First-principles data

monoclinic La$_{2}$MnO$_{6}$V in P2$_{1}$/c by r2SCAN → net moment 6.0 μB/formula unit
triclinic LiN$_{4}$Si$_{6}$ in P1 by r2SCAN → magnetic moment 0.00 μB/formula unit
tetragonal Cl$_{5}$Rb$_{2}$Ti in P4/mmm by r2SCAN (remark: another spin order may be lower) → total spin moment 1.00 μB/formula unit
monoclinic Ca$_{2}$MnO$_{8}$Ti$_{2}$ in C2/m by PBEsol (remark: another spin order may be lower) → total magnetic moment 3.00 μB/formula unit
orthorhombic BaN$_{4}$Sb$_{2}$ in Pnma by r²SCAN+rVV10 → net magnetic moment 0.00 μB/formula unit
filled skutterudite LaOs$_{4}$Sb$_{12}$ by revTPSS → total magnetic moment per formula unit 0.00 μB
trigonal AlLuO$_{6}$Te in P312 by r²SCAN+rVV10 → total moment μ$_{tot}$ 0.00 μB per formula unit
Mn2Pt3Cu in P4/mmm by r2SCAN → magnetic moment per formula unit 0.00 μB
tetragonal NbO$_{4}$V$_{3}$ in P4mm by HSE06 → net moment 0.00 μB/formula unit
trigonal Co$_{3}$CuInSb in P3m1 by PBEsol+SOC (remark: another spin order may be lower) → total spin moment 1.03 μB per formula unit
LiSr3MoO6 in C2/c by r²SCAN+U → total magnetic moment 1.00 μB/formula unit
tetragonal AlO$_{5}$W in P4/nmm by r²SCAN+rVV10 (remark: the magnetic order is undecided) → total moment μ$_{tot}$ 1.00 μB per formula unit
monoclinic AsPtU in Cc by r2SCAN → total magnetic moment 2.8 μB per formula unit
monoclinic PtSi$_{2}$U$_{2}$ in C2/m by r2SCAN → total moment μ$_{tot}$ 0.00 μB per formula unit
tetragonal ClCs$_{2}$Ir$_{2}$P$_{2}$ in I4/mmm by r²SCAN+rVV10 → magnetic moment per formula unit 0.00 μB
hexagonal BaPt$_{5}$ in P6/mmm by r2SCAN → total spin moment 0.00 μB/formula unit